First-principles data

When ReMnCr2Sc4C2Si4 (P1, No. 1) is calculated with PBEsol+DMFT, the electronic heat capacity coefficient γ is 24.08 mJ/(mol K²).